First-principles data

## AgPd14Sb in P4/mmm, #123
BEEF-vdW results
unit cell volume: 259.4 Å³
number of atoms in the cell: 16